DFT results

[r2SCAN+rVV10 with HSE06 band edges] ThNI in P4/nmm, no. 129, N_I defect, in the growth that favours it most: formation energy (charge +1, Fermi level at VBM) = 1.61 eV, formation energy (charge 0, Fermi level at VBM) = 2.90 eV, formation energy (charge -1, Fermi level at VBM) = 5.52 eV, formation energy (charge -2, Fermi level at VBM) = 7.48 eV
[r2SCAN with HSE06 band edges] Ba₂Y₂O₅ in C2/m, no. 12, K_Ba defect, in the growth that favours it most: formation energy (charge +1, Fermi level at VBM) = 0.62 eV, formation energy (charge -1, Fermi level at VBM) = 1.64 eV